## AlGaLa in #62
r2SCAN meta-GGA results
mean ε2 over 800–2500 nm (interband only, no Drude term): 37

## AsCdGaS in #160
r2SCAN meta-GGA results
K$_0$: 66 GPa

## Hg$_4$SSe$_2$Te in #121
PET-MAD-S 1.6+D3(BJ) (machine-learned potential) results
frequency of the lowest Γ-point optical mode (negative values denote imaginary frequencies): 18.24 cm⁻¹

## Ge$_2$IrRu in #26
r2SCAN meta-GGA results
ω$_p$: 2.88 eV
Fermi-surface rms average of v$_F$: 4.02 ×10⁵ m/s
ρλ: 24.6 ×10⁻¹⁶ Ω m²
plasma frequency along the direction where it is lowest: 2.44 eV
largest principal plasma frequency: 3.58 eV
electrical resistivity times electron mean free path (ρ·λ) for transport along the best axis: 15.6 ×10⁻¹⁶ Ω m²

## BaBiRhSb in #129
r²SCAN+rVV10 results
width of the energy range where the principal components of Re ε differ in sign: 0.46 eV
mean ε2 over 800–2500 nm (interband only, no Drude term): 14

## Au$_3$In$_4$Sr in #123
r2SCAN meta-GGA results
remark: metallic, and in good metals electrons carry most of the heat
B/G: 3.10
longitudinal wave velocity: 3.21 km s⁻¹
shear sound velocity: 1.53 km s⁻¹
mean sound speed: 1.72 km s⁻¹
θ$_{Debye}$: 176 K
glass limit of κ$_{lat}$: 0.41 W/(m K)

## Ta3NbOs2 in Cmmm
r2SCAN meta-GGA results
optical dielectric constant (real part, 633 nm): 8.1
ε$_2$ at 633 nm: 35

## Fe$_{13}$Sn$_5$Th$_4$ in #127
r2SCAN meta-GGA results
NN Fe–Fe separation: 2.44 Å
closest Fe–Sn contact distance: 2.60 Å
closest Th–Sn contact distance: 3.13 Å
closest Th–Fe contact distance: 3.20 Å

## Au$_4$GeSb$_3$Sr$_2$ in #115
r²SCAN+rVV10 results
interband ε$_2$ at 3 eV: 12
interband ε$_2$ at 5 eV: 6.8

## CrCu$_2$Se$_4$ in #40
DFT-LDA results
density of electronic states g(E) within roughly 0.4 eV on either side of the Fermi level: 0.607 states/eV per atom
spin polarisation near the Fermi level: 22.99 %
maximum site-projected spin moment: 1.439 Bohr magnetons

## F$_7$O$_5$V$_4$ in #1
r²SCAN+U results
elastic modulus c$_{11}$: 82.7 GPa
elastic modulus c$_{12}$: 1.6 GPa
elastic modulus c$_{13}$: -9.3 GPa
elastic modulus c$_{22}$: 130 GPa
elastic modulus c$_{23}$: 42.3 GPa
elastic modulus c$_{33}$: 77.3 GPa

## Nb$_2$O$_8$Te in #12
r2SCAN meta-GGA results
number of electrons in occupied 2p states per O atom: 4.9
occupied O 2p band center relative to the valence band maximum: -2.04 eV

## orthorhombic HfSi (210) on monoclinic HfO$_2$ (10$\bar{1}$)
r²SCAN+rVV10 results
remark: this method failed a lab check: work of separation
interface separation energy: 1.32 J/m^2

## AgAuBr$_2$Cl$_2$ in #2
HSE06+D3(BJ) results
theoretical energy gap: 1.45 eV

## Ag$_2$BaSe$_2$ in #164
HSE06+SOC results
thermopower S (undoped, T = 900 K): -540 μV/K

## BaIrIn4 in Pmma
r²SCAN+SOC results
remark: The undoped crystal's own electrons and holes change the coefficient by 10 μV/K or more up to 10²⁰ per cm³ at 300 K, up to 10²¹ at 600 K and up to 10²¹ at 900 K, and the second set's often at heavier doping and lower temperature too. Those values hang on the overlap, and on giving electrons and holes the same relaxation time. HSE06 gives these bands no gap
intrinsic conductivity per unit relaxation time (σ/τ) at T = 300 K: 200 ×10¹⁸ per Ω m s
intrinsic conductivity per unit relaxation time (σ/τ) at T = 600 K: 190 ×10¹⁸ per Ω m s
intrinsic conductivity per unit relaxation time (σ/τ) at T = 900 K: 190 ×10¹⁸ per Ω m s